- MgNb2O6 (space group No. 136), (110) surface, outermost layer 2 O, subsurface O: r2SCAN meta-GGA surface energy 0.91 J/m2
- ZnBe2S3 (space group No. 43), beryllium self-interstitial: r²SCAN with HSE06 band edges unpaired electrons (charge +2) 0.00, unpaired electrons (charge +1) 1, unpaired electrons (charge 0) 0.00, unpaired electrons (charge -1) 1, unpaired electrons (charge -2) 0.00
- ordered Ge0.75Si0.25Te (space group No. 31): HSE06 hybrid DFT calculated least direct gap 0.50 eV
- SrHfSi3O9 (space group No. 188): r2SCAN meta-GGA highest polar longitudinal frequency 1123 cm-1
- NaDySe2 (space group R-3m): r²SCAN+rVV10 electrons per atom (filled shells, Dy 5d) 1.8, electrons per atom (filled shells, Se 4p) 4.9, band centre from the valence band top (filled shells, Se 4p) -1.71 eV
- TlSmSe2 (space group No. 166): r²SCAN+rVV10 electron mass (in the ab plane) 0.50 m_e, electron mass (along c) 5.8 m_e
- CrS2 (space group R3m), at 600 K: r²SCAN+rVV10 cubic forces at classical thermal displacements percent of harmonic 21, four phonon percent of heat carrying phonons scattering 7, tunnelling percent of conductivity 0.00
- BeMg3SeS3 (space group No. 8): r2SCAN meta-GGA mean distance from S to its 4 nearest neighbours 2.390 Å